| Crystal | Method | Equilibrium volume at 300 K [Å³/atom] | Theoretical density at a temperature of 300 K [g/cm³] | Static bulk modulus [GPa] | Bulk modulus (0 K) [GPa] |
|---|---|---|---|---|---|
| ThCr2Si2-type SrCo$_{2}$Si$_{2}$ | DFT-r2SCAN | 16.70 | 5.20 | 69 | 68 |